Calculated properties

hexagonal YGaO3 [P63cm], wavelength: 213, thickness: 1000, diameter: 30, bias: 2, gap: HSE06, bands: semilocal, electron mobility: 100, hole mobility: 10, permittivity: 13.8 by a photodiode's simulation (drift-diffusion from r²SCAN and HSE06, with an input set by hand) (remark: with an input set by hand) → bandwidth (BW) as a photodiode 17.20 GHz, quantum efficiency at a wavelength of 213 nm 100 %, product of 3 dB bandwidth and QE 17.20 GHz, J_sat 3003.9 A/cm²
lanthanum stannate pyrochlore, wavelength: 213, thickness: 1200, diameter: 40, bias: 3, gap: HSE06, bands: semilocal by a photodiode's simulation (drift-diffusion, with HSE06's gap and AMSET on r²SCAN's bands) → bandwidth (BW) as a photodiode 11.07 GHz, quantum efficiency at a wavelength of 213 nm 100 %, product of 3 dB bandwidth and QE 11.07 GHz, J_sat 2047.5 A/cm²
orthorhombic PbHfS₃ [Pnma] by a photodiode's simulation (drift-diffusion, with HSE06's gap and AMSET on r²SCAN's bands) → bandwidth (BW) as a photodiode 1.26 GHz, product of 3 dB bandwidth and QE 1.26 GHz, J_sat 164.2 A/cm², quantum efficiency at a wavelength of 355 nm 100 %